With DFT (r2SCAN), we obtain for La2Ag3AuGa4 [P-4m2] a Vzz(La) of 3.92 ×10²¹ V/m², a lanthanum electric field gradient (EFG) asymmetry parameter of 0.06, a size of the La NMR quadrupolar coupling CQ of 19.5 MHz and a max. NQR freq. (La) of 4.18 MHz. With DFT (r2SCAN), we obtain for SrCr2P2 (strontium chromium phosphide) [I4/mmm] a Vzz(Sr) of -2.66 ×10²¹ V/m², a strontium electric field gradient (EFG) asymmetry parameter of 0.00, a size of the Sr NMR quadrupolar coupling CQ of 19.6 MHz, a max. NQR freq. (Sr) of 3.27 MHz, a Vzz(Cr) of 2.94 ×10²¹ V/m² and a chromium electric field gradient (EFG) asymmetry parameter of 0.00. Calculations on Pt7Zn intermetallic [Fm-3m] with DFT (r2SCAN) yield a Vzz(Zn) of 0.00 ×10²¹ V/m². With r²SCAN+U, we obtain for SrFeSbO5 [C2/c] a Vzz(Sr) of 12.3 ×10²¹ V/m², a strontium electric field gradient (EFG) asymmetry parameter of 0.07, a size of the Sr NMR quadrupolar coupling CQ of 91.0 MHz, a max. NQR freq. (Sr) of 15.2 MHz, a Vzz(Fe) of 2.89 ×10²¹ V/m² and an iron electric field gradient (EFG) asymmetry parameter of 0.99. With DFT (r2SCAN), we obtain for ZnCo4Se8 (zinc cobalt selenide) [F-43m] a Vzz(Zn) of 0.00 ×10²¹ V/m², a Vzz(Co) of -1.28 ×10²¹ V/m², a cobalt electric field gradient (EFG) asymmetry parameter of 0.00, a size of the Co NMR quadrupolar coupling CQ of 13.0 MHz and a max. NQR freq. (Co) of 2.78 MHz. With r²SCAN+rVV10, we obtain for CsPuTe2 (cesium plutonium telluride) [R-3m] a Vzz(Cs) of -9.15 ×10²¹ V/m², a cesium electric field gradient (EFG) asymmetry parameter of 0.07, a size of the Cs NMR quadrupolar coupling CQ of 0.759 MHz, a max. NQR freq. (Cs) of 0.162 MHz, a Vzz(Te) of -2.14 ×10²¹ V/m² and a tellurium electric field gradient (EFG) asymmetry parameter of 0.07. With DFT (r2SCAN), we obtain for CuZn3 [Pmmn] a Vzz(Cu) of -0.21 ×10²¹ V/m², a copper electric field gradient (EFG) asymmetry parameter of 0.43, a size of the Cu NMR quadrupolar coupling CQ of 1.11 MHz and a max. NQR freq. (Cu) of 0.572 MHz. Calculations on Sc6As2TeSe3 [C2/m] with DFT (r2SCAN) yield a Vzz(As) of 0.41 ×10²¹ V/m², an arsenic electric field gradient (EFG) asymmetry parameter of 0.52, a size of the As NMR quadrupolar coupling CQ of 3.10 MHz, a max. NQR freq. (As) of 1.62 MHz, a Vzz(Te) of 2.61 ×10²¹ V/m² and a tellurium electric field gradient (EFG) asymmetry parameter of 0.52.